Calculated properties

LuHS2 (Cmc21, No. 36) by r²SCAN+rVV10 → volume of the conventional unit cell 347.2 Å³, number of formula units Z 4
TiScLa2O6 (P4/mmm, No. 123) by PBEsol → cell volume V (10 atoms) 125.0 Å³
Ca3LaHfTa3O14 (R-3m) by HSE06 → cell volume (hexagonal axes) 875.2 Å³, number of atoms in the cell 66
MoGe (Pm-3m, No. 221) by HSEsol → unit cell volume 29.02 Å³, number of formula units Z 1, volume per atom 14.51 Å³
Cs2TeO4 (cesium tellurate) (I4/mmm, No. 139) by PBEsol → cell volume V (14 atoms) 252.1 Å³, volume per atom 18.01 Å³
AlSc2La3O9 (P21/c, No. 14) by r2SCAN → conventional cell volume (Z = 4) 750.6 Å³
Sc2GeSe (I41/amd, No. 141) by r2SCAN → conventional cell volume (Z = 4) 332.2 Å³
Ga5Hg (P-6m2, No. 187) by r2SCAN → volume of the unit cell 117.3 Å³, number of atoms in the cell 6
AlInCu2S4 (Fmm2, No. 42) by PBEsol → unit cell volume (32 atoms) 618.8 Å³
Ni4PdPt3 (Pmm2, No. 25) by EAM (force field) → volume of the unit cell (Z = 1) 102.1 Å³, volume per atom 12.76 Å³
AlInZnO4 (P2/m, No. 10) by r2SCAN → conventional cell volume 156.7 Å³, number of atoms in the cell 14
AlGaNa2Si2 (P-6m2, No. 187) by r²SCAN+rVV10 → cell volume V (6 atoms) 135.8 Å³